First-principles data

| formula | space group | method | result |
|---|---|---|---|
| HfPtGe | Pnma | r²SCAN+D4 | unit cell volume (12 atoms) 200.2 Å³ |
| Tl2O3 | R-3c | PBE | unit cell volume (hexagonal axes, 30 atoms) 451.9 Å³ |